First-principles data

EAM (force field) run on Ta2Mo5 (space group R-3m) finished: bulk modulus = 242 GPa